Simulation summary

the study of adsorption in HSE06+D4 (starting from r²SCAN's structures) gives a (0001)-oriented Zn9Ir2Ru surface in R-3m an adsorption energy of CH3 by HSE06+D4 of 0.54 eV.